DFT results

cubic PbSe (100) on a monoclinic As2Te3 (201) substrate, coincidence cell 2; r2SCAN+rVV10 with HSE06 band edges; VBM of PbSe relative to As2Te3 0.429 eV; CBM of PbSe relative to As2Te3 0.0749 eV
tetragonal Bi2OS2 (001) on a cubic SnTe (100) substrate; r2SCAN+rVV10 with HSE06 band edges; VBM of Bi2OS2 relative to SnTe -1.53 eV; CBM of Bi2OS2 relative to SnTe -0.848 eV